{"compound": "Rb2Li4Zn2Te7", "space_group": "#12", "method": "r2SCAN+rVV10", "unit cell volume [Å³]": 900.0, "number of atoms in the cell": 30, "volume per atom [Å³]": 30.00}
{"compound": "In4Ga2AlP7", "space_group": "R3m", "method": "DFT-r2SCAN", "unit cell volume (hexagonal axes, Z = 3) [Å³]": 980.9, "volume per atom [Å³]": 23.35}
{"compound": "Ba24Sb7(BO3)8Cl", "space_group": "#8", "method": "HSEsol", "unit cell volume [Å³]": 3090, "number of formula units Z": 2}
{"compound": "La4Co3IrGe4", "space_group": "#121", "method": "DFT-HSE06", "remark": "doubtful", "unit cell volume [Å³]": 528.9, "number of atoms in the cell": 24}
{"compound": "KPdAs2", "space_group": "#10", "method": "r2SCAN+rVV10", "unit cell volume [Å³]": 98.08, "number of formula units Z": 1, "volume per atom [Å³]": 24.52}
{"compound": "VSTe", "space_group": "#187", "method": "r2SCAN+rVV10", "unit cell volume (6 atoms) [Å³]": 129.1}
{"compound": "CsCl-type HfPd", "method": "DFT-r2SCAN", "unit cell volume (2 atoms) [Å³]": 36.24}
{"compound": "Cs3TaO4", "space_group": "#121", "method": "DFT-r2SCAN", "unit cell volume [Å³]": 443.9, "number of atoms in the cell": 16}